Simulation summary

With HSE06 hybrid DFT, we obtain for ordered Mg₂.₅Zn₀.₅N₂ (space group No. 59) a calculated minimum direct band gap of 2.13 eV.

Calculations on magnesium selenide (space group No. 216) with r²SCAN+rVV10 yield a net spin moment of 0.0 Bohr magnetons per atom.